Calculated properties

| Compound | Space group | Theory | Result |
|---|---|---|---|
| SrMn4Cm3O12 | Pm, no. 6 | HSE | magnitude of the largest Cm magnetic moment within an atomic sphere 6.46 μB; largest magnitude of the magnetisation integrated over one Mn-centred atomic sphere 3.34 μB |
| CsNaBiF6 (cesium sodium bismuth fluoride) | P-31c, no. 163 | HSE | largest magnitude of the magnetisation integrated over one Bi-centred atomic sphere 0.15 μB; largest magnitude of the magnetisation integrated over one F-centred atomic sphere 0.12 μB |
| K3UF7 (potassium uranium fluoride) | I41/a, no. 88 | HSE | largest magnitude of the magnetisation integrated over one U-centred atomic sphere 1.65 μB |
| NaBiMn2Cl8 (sodium bismuth manganese chloride) | P2/m, no. 10 | HSE | largest magnitude of the magnetisation integrated over one Mn-centred atomic sphere 4.48 μB |